Calculated properties

Crystal  Space group  System  Method  Result
monoclinic Na₃ScF₇  #8  -  r2SCAN  electronic density of states at the Fermi level N(E_F) 0.095 per eV per atom
monoclinic Sc₂Zr₄In₃  #12  -  r2SCAN  compression modulus 85 GPa
CaZn(SO4)2  C2/m  holes  HSE06 + SOC  highest power factor normalised by the relaxation time at 300 K 12 ×10¹⁰ W/(m K² s); highest power factor normalised by the relaxation time at 600 K 29 ×10¹⁰ W/(m K² s); highest power factor normalised by the relaxation time at 900 K 36 ×10¹⁰ W/(m K² s)
RbCuMgF6  Imma  -  r2SCAN shifted to the HSE06 gap  energy at which direct absorption first reaches 1 per micrometre 3.69 eV; calculated absorption onset relative to the band gap 0.03 eV; energy at which direct absorption first reaches 10 per micrometre 4.03 eV; direct contribution to the absorption coefficient at 589 nm 0.00 per μm; maximum theoretical PV efficiency for a 0.5-micrometer-thick absorber (direct absorption only) 0.5 %